Simulation summary

* CdZnSe2 in P3m1, Cr on Zn's site: r2SCAN+rVV10 with HSE06 band edges zero-phonon transition energy for electron capture by the q = +1 defect 1.23 eV, reorganization energy for electron capture by the q = +1 defect 0.27 eV, mean energy of the phonons coupled to electron capture by a center of charge +1 21 meV, lower bound on the electron–phonon coupling strength (Huang–Rhys S) for electron capture at defect charge +1 12.8, classical activation energy for non-radiative electron capture by a centre of charge +1 0.84 eV, emission maximum assuming radiative electron capture by a center of charge +1 0.96 eV
* La2YRhO6 in P21/c, N on O's site, site 4e at 0.37 0.21 0.06: r2SCAN with HSE06 band edges zero-phonon transition energy for electron capture by the q = 0 defect 2.05 eV, reorganization energy for electron capture by the q = 0 defect 0.72 eV, mean energy of the phonons coupled to electron capture by a center of charge 0 66 meV, lower bound on the electron–phonon coupling strength (Huang–Rhys S) for electron capture at defect charge 0 10.9, emission maximum assuming radiative electron capture by a center of charge 0 1.33 eV
* Al5 Bi3 O12 in Ia-3d, antisite Al on the Bi sublattice: r2SCAN with HSE06 band edges (remark: further charges may be stable) no-phonon line energy for hole trapping by the defect in charge state -2 3.23 eV, relaxation energy E_rel (hole capture, initial charge -2) 0.95 eV, luminescence band maximum for radiative capture of a hole by the defect with charge -2 2.28 eV, emission FWHM at 300 K for hole capture in charge state -2 0.58 eV
* CdC4N2H4Cl2 in C2/m, no. 12, V_H defect: r2SCAN+rVV10 with HSE06 band edges no-phonon line energy for hole trapping by the defect in charge state 0 2.50 eV, relaxation energy E_rel (hole capture, initial charge 0) 2.64 eV
* wurtzite-derived Mg2SbN3, Sb_Mg defect: r2SCAN with HSE06 band edges (remark: further charges may be stable) no-phonon line energy for hole trapping by the defect in charge state +2 1.42 eV, relaxation energy E_rel (hole capture, initial charge +2) 0.53 eV, mean phonon energy ħω for hole capture at q = +2 67 meV, HR factor S, lower limit (h⁺ capture, charge state +2) 7.9, classical barrier for nonradiative hole capture in charge state +2 0.38 eV, luminescence band maximum for radiative capture of a hole by the defect with charge +2 0.89 eV
* ScGa7N8 in Cm, N vacancy, site 2a at 0.76 0 0.65: HSE (remark: further charges may be stable) zero-phonon transition energy for electron capture by the q = +2 defect 2.64 eV, reorganization energy for electron capture by the q = +2 defect 0.85 eV, mean energy of the phonons coupled to electron capture by a center of charge +2 43 meV, lower bound on the electron–phonon coupling strength (Huang–Rhys S) for electron capture at defect charge +2 19.9, classical activation energy for non-radiative electron capture by a centre of charge +2 0.94 eV, emission maximum assuming radiative electron capture by a center of charge +2 1.78 eV
* HgMgO2 in R-3m, no. 166, O_i defect: r2SCAN with HSE06 band edges zero-phonon transition energy for electron capture by the q = +1 defect 2.42 eV, reorganization energy for electron capture by the q = +1 defect 0.59 eV, emission maximum assuming radiative electron capture by a center of charge +1 1.83 eV, 300 K emission peak width (FWHM) for capture of a CBM electron by the +1 charge state 0.53 eV
* Ga2Mg2SeS4 in P-3m1, no. 164, F_S defect, 2d site at (1/3, 2/3, 0.81): r2SCAN+rVV10 with HSE06 band edges zero-phonon transition energy for electron capture by the q = 0 defect 0.53 eV, reorganization energy for electron capture by the q = 0 defect 0.73 eV, mean energy of the phonons coupled to electron capture by a center of charge 0 32 meV, lower bound on the electron–phonon coupling strength (Huang–Rhys S) for electron capture at defect charge 0 22.6, classical activation energy for non-radiative electron capture by a centre of charge 0 0.01 eV
* Hf3Y4O12 in P-1, no. 2, Hf_i defect: r2SCAN with HSE06 band edges (remark: further charges may be stable) no-phonon line energy for hole trapping by the defect in charge state +2 4.30 eV, relaxation energy E_rel (hole capture, initial charge +2) 0.83 eV, mean phonon energy ħω for hole capture at q = +2 59 meV, HR factor S, lower limit (h⁺ capture, charge state +2) 14.2, classical barrier for nonradiative hole capture in charge state +2 3.61 eV, luminescence band maximum for radiative capture of a hole by the defect with charge +2 3.47 eV
* Zr3GeO8 in I-42m, O vacancy, site 8i at 0.21 0.21 0.41: r2SCAN with HSE06 band edges (remark: further charges may be stable) zero-phonon transition energy for electron capture by the q = +1 defect 3.22 eV, reorganization energy for electron capture by the q = +1 defect 1.22 eV, mean energy of the phonons coupled to electron capture by a center of charge +1 54 meV, lower bound on the electron–phonon coupling strength (Huang–Rhys S) for electron capture at defect charge +1 22.8, classical activation energy for non-radiative electron capture by a centre of charge +1 0.82 eV, emission maximum assuming radiative electron capture by a center of charge +1 2.00 eV
* Sr3GeO5 in P4/ncc, no. 130, As_Ge defect: r2SCAN with HSE06 band edges no-phonon line energy for hole trapping by the defect in charge state -1 2.82 eV, relaxation energy E_rel (hole capture, initial charge -1) 1.28 eV, mean phonon energy ħω for hole capture at q = -1 49 meV, HR factor S, lower limit (h⁺ capture, charge state -1) 26.0, classical barrier for nonradiative hole capture in charge state -1 0.46 eV, luminescence band maximum for radiative capture of a hole by the defect with charge -1 1.54 eV
* BaGaBO3F2 in P6_3/m, no. 176, Er_Ba defect: r2SCAN with HSE06 band edges no-phonon line energy for hole trapping by the defect in charge state 0 5.55 eV, relaxation energy E_rel (hole capture, initial charge 0) 2.52 eV, mean phonon energy ħω for hole capture at q = 0 50 meV, HR factor S, lower limit (h⁺ capture, charge state 0) 49.9, classical barrier for nonradiative hole capture in charge state 0 0.91 eV, luminescence band maximum for radiative capture of a hole by the defect with charge 0 3.03 eV
* BaB2Se4 in Cc, no. 9, V_B defect, on the 4a site, fractional coordinates 0.31, 0.14, 0.59: r2SCAN+rVV10 with HSE06 band edges zero-phonon transition energy for electron capture by the q = -2 defect 0.49 eV, reorganization energy for electron capture by the q = -2 defect 0.70 eV, mean energy of the phonons coupled to electron capture by a center of charge -2 27 meV, classical activation energy for non-radiative electron capture by a centre of charge -2 0.02 eV
* Ta4Co5As5 in I-4, O on As's site, site 2c at 0 0.5 0.25: r2SCAN with HSE06 band edges zero-phonon transition energy for electron capture by the q = 0 defect 0.96 eV, reorganization energy for electron capture by the q = 0 defect 0.45 eV, emission maximum assuming radiative electron capture by a center of charge 0 0.51 eV, 300 K emission peak width (FWHM) for capture of a CBM electron by the 0 charge state 0.36 eV
* Li2MgBr4 in Cmmm, Cu on Mg's site: r2SCAN with HSE06 band edges zero-phonon transition energy for electron capture by the q = 0 defect 3.28 eV, reorganization energy for electron capture by the q = 0 defect 0.71 eV, mean energy of the phonons coupled to electron capture by a center of charge 0 27 meV, lower bound on the electron–phonon coupling strength (Huang–Rhys S) for electron capture at defect charge 0 26.6, classical activation energy for non-radiative electron capture by a centre of charge 0 2.33 eV, emission maximum assuming radiative electron capture by a center of charge 0 2.57 eV
* Al2CaSiO6 in Cc, no. 9, V_Si defect: r2SCAN with HSE06 band edges (remark: further charges may be stable) zero-phonon transition energy for electron capture by the q = -2 defect 3.63 eV, reorganization energy for electron capture by the q = -2 defect 1.22 eV, mean energy of the phonons coupled to electron capture by a center of charge -2 62 meV, lower bound on the electron–phonon coupling strength (Huang–Rhys S) for electron capture at defect charge -2 19.6, classical activation energy for non-radiative electron capture by a centre of charge -2 1.20 eV, emission maximum assuming radiative electron capture by a center of charge -2 2.42 eV
* copper aluminum telluride in I-42d, no. 122, Al_Te defect: r2SCAN+rVV10 with HSE06 band edges (remark: further charges may be stable) no-phonon line energy for hole trapping by the defect in charge state -1 1.22 eV, relaxation energy E_rel (hole capture, initial charge -1) 0.18 eV, mean phonon energy ħω for hole capture at q = -1 22 meV, HR factor S, lower limit (h⁺ capture, charge state -1) 8.3, classical barrier for nonradiative hole capture in charge state -1 1.46 eV, luminescence band maximum for radiative capture of a hole by the defect with charge -1 1.03 eV
* lithium hexatitanate in C2/m, no. 12, Cl_O defect, Wyck. 4i, x/a = 0.16, y/b = 0, z/c = 0.9: r2SCAN with HSE06 band edges (remark: further charges may be stable) no-phonon line energy for hole trapping by the defect in charge state 0 3.88 eV, relaxation energy E_rel (hole capture, initial charge 0) 0.71 eV, mean phonon energy ħω for hole capture at q = 0 85 meV, HR factor S, lower limit (h⁺ capture, charge state 0) 8.3, classical barrier for nonradiative hole capture in charge state 0 3.57 eV, luminescence band maximum for radiative capture of a hole by the defect with charge 0 3.18 eV
* ZnY2S4 in Pnma, no. 62, V_Zn defect: r2SCAN with HSE06 band edges zero-phonon transition energy for electron capture by the q = -1 defect 2.28 eV, reorganization energy for electron capture by the q = -1 defect 0.62 eV, mean energy of the phonons coupled to electron capture by a center of charge -1 25 meV, lower bound on the electron–phonon coupling strength (Huang–Rhys S) for electron capture at defect charge -1 25.0, classical activation energy for non-radiative electron capture by a centre of charge -1 1.12 eV, emission maximum assuming radiative electron capture by a center of charge -1 1.66 eV
* Ba8Al10O41B12 in P-1, no. 2, Be_B defect, Wyck. 2i, x/a = 0.32, y/b = 0.15, z/c = 0.09: r2SCAN with HSE06 band edges (remark: further charges may be stable) zero-phonon transition energy for electron capture by the q = 0 defect 4.37 eV, reorganization energy for electron capture by the q = 0 defect 1.38 eV, mean energy of the phonons coupled to electron capture by a center of charge 0 76 meV, classical activation energy for non-radiative electron capture by a centre of charge 0 1.62 eV, emission maximum assuming radiative electron capture by a center of charge 0 2.99 eV, 300 K emission peak width (FWHM) for capture of a CBM electron by the 0 charge state 0.81 eV
* Sr6SeS5 in C2/m, no. 12, S_i defect: r2SCAN+rVV10 with HSE06 band edges no-phonon line energy for hole trapping by the defect in charge state -2 2.76 eV, relaxation energy E_rel (hole capture, initial charge -2) 1.05 eV, mean phonon energy ħω for hole capture at q = -2 16 meV, HR factor S, lower limit (h⁺ capture, charge state -2) 64.8, classical barrier for nonradiative hole capture in charge state -2 0.70 eV, luminescence band maximum for radiative capture of a hole by the defect with charge -2 1.71 eV
* BiAgSCl2 in Cmcm, no. 63, Ni_Bi defect: r2SCAN with HSE06 band edges no-phonon line energy for hole trapping by the defect in charge state -2 1.33 eV, relaxation energy E_rel (hole capture, initial charge -2) 0.54 eV, mean phonon energy ħω for hole capture at q = -2 10 meV, HR factor S, lower limit (h⁺ capture, charge state -2) 53.9, classical barrier for nonradiative hole capture in charge state -2 0.28 eV, luminescence band maximum for radiative capture of a hole by the defect with charge -2 0.78 eV
* double perovskite MoZnBa2O6, Eu_Ba defect: r2SCAN with HSE06 band edges (remark: further charges may be stable) no-phonon line energy for hole trapping by the defect in charge state 0 2.13 eV, relaxation energy E_rel (hole capture, initial charge 0) 0.53 eV, luminescence band maximum for radiative capture of a hole by the defect with charge 0 1.59 eV
* AlSr3As3 in Cmce, no. 64, Co_Al defect: r2SCAN+rVV10 with HSE06 band edges zero-phonon transition energy for electron capture by the q = 0 defect 0.87 eV, reorganization energy for electron capture by the q = 0 defect 0.25 eV, mean energy of the phonons coupled to electron capture by a center of charge 0 22 meV, lower bound on the electron–phonon coupling strength (Huang–Rhys S) for electron capture at defect charge 0 11.7, classical activation energy for non-radiative electron capture by a centre of charge 0 0.38 eV, emission maximum assuming radiative electron capture by a center of charge 0 0.61 eV
* barium calcium tungstate in I4/m, no. 87, vanadium-for-W substitution: r2SCAN with HSE06 band edges (remark: further charges may be stable) zero-phonon transition energy for electron capture by the q = 0 defect 3.00 eV, reorganization energy for electron capture by the q = 0 defect 1.42 eV, mean energy of the phonons coupled to electron capture by a center of charge 0 53 meV, lower bound on the electron–phonon coupling strength (Huang–Rhys S) for electron capture at defect charge 0 26.8, classical activation energy for non-radiative electron capture by a centre of charge 0 0.44 eV, emission maximum assuming radiative electron capture by a center of charge 0 1.58 eV
* scheelite-type BaMoO4 in I41/a, Ta on Mo's site: r2SCAN with HSE06 band edges (remark: further charges may be stable) zero-phonon transition energy for electron capture by the q = 0 defect 3.79 eV, reorganization energy for electron capture by the q = 0 defect 1.02 eV, mean energy of the phonons coupled to electron capture by a center of charge 0 51 meV, lower bound on the electron–phonon coupling strength (Huang–Rhys S) for electron capture at defect charge 0 20.1, classical activation energy for non-radiative electron capture by a centre of charge 0 1.87 eV, emission maximum assuming radiative electron capture by a center of charge 0 2.76 eV
* zinc(II) oxide, As_i defect: r2SCAN with HSE06 band edges (remark: further charges may be stable) no-phonon line energy for hole trapping by the defect in charge state +1 1.68 eV, emission FWHM at 300 K for hole capture in charge state +1 0.60 eV
* CaSiB2O6 in R-3, no. 148, Ho_Ca defect: r2SCAN with HSE06 band edges no-phonon line energy for hole trapping by the defect in charge state 0 6.69 eV, relaxation energy E_rel (hole capture, initial charge 0) 2.17 eV, mean phonon energy ħω for hole capture at q = 0 94 meV, HR factor S, lower limit (h⁺ capture, charge state 0) 23.1, classical barrier for nonradiative hole capture in charge state 0 2.35 eV, luminescence band maximum for radiative capture of a hole by the defect with charge 0 4.52 eV
* Ruddlesden-Popper Ti2Ca3O7, Ti_Ca defect, 8b (0.19, 0.24, 0.08): r2SCAN with HSE06 band edges (remark: further charges may be stable) no-phonon line energy for hole trapping by the defect in charge state +1 3.81 eV, relaxation energy E_rel (hole capture, initial charge +1) 0.98 eV, mean phonon energy ħω for hole capture at q = +1 68 meV, HR factor S, lower limit (h⁺ capture, charge state +1) 14.4, classical barrier for nonradiative hole capture in charge state +1 2.04 eV, luminescence band maximum for radiative capture of a hole by the defect with charge +1 2.83 eV
* double perovskite MoMgBa2O6, Dy_Ba defect: r2SCAN with HSE06 band edges (remark: further charges may be stable) no-phonon line energy for hole trapping by the defect in charge state 0 2.70 eV, relaxation energy E_rel (hole capture, initial charge 0) 0.84 eV, mean phonon energy ħω for hole capture at q = 0 74 meV, HR factor S, lower limit (h⁺ capture, charge state 0) 11.4, classical barrier for nonradiative hole capture in charge state 0 1.03 eV, luminescence band maximum for radiative capture of a hole by the defect with charge 0 1.86 eV
* orthorhombic ruthenium ditelluride, N_Te defect: r2SCAN with HSE06 band edges (remark: further charges may be stable) zero-phonon transition energy for electron capture by the q = 0 defect 0.54 eV, reorganization energy for electron capture by the q = 0 defect 0.07 eV, mean energy of the phonons coupled to electron capture by a center of charge 0 21 meV, classical activation energy for non-radiative electron capture by a centre of charge 0 0.75 eV, emission maximum assuming radiative electron capture by a center of charge 0 0.47 eV, 300 K emission peak width (FWHM) for capture of a CBM electron by the 0 charge state 0.15 eV
* SrZrP2O8 in P-1, no. 2, Li_Sr defect: r2SCAN with HSE06 band edges (remark: further charges may be stable) zero-phonon transition energy for electron capture by the q = 0 defect 4.44 eV, reorganization energy for electron capture by the q = 0 defect 1.49 eV, mean energy of the phonons coupled to electron capture by a center of charge 0 81 meV, lower bound on the electron–phonon coupling strength (Huang–Rhys S) for electron capture at defect charge 0 18.4, classical activation energy for non-radiative electron capture by a centre of charge 0 1.45 eV, emission maximum assuming radiative electron capture by a center of charge 0 2.94 eV